Crystal & Symmetry & Case & Functional & Remark & Result \\
\hline
CuC2N3 & Cmcm & interstitial Li & r2SCAN+rVV10 with HSE06 band edges & further charges may be stable & unpaired-electron count n_unp at a net charge of +1 0.00; unpaired-electron count n_unp at a net charge of 0 1 \\
cubic gallium aluminum phosphide Ga₇AlP₈ & F4̄3m, no. 216 & P-on-Al antisite (P(Al)) & r2SCAN with HSE06 band edges & - & unpaired-electron count n_unp at a net charge of +2 0.00; unpaired-electron count n_unp at a net charge of +1 1; unpaired-electron count n_unp at a net charge of 0 0.00; unpaired-electron count n_unp at a net charge of -1 1 \\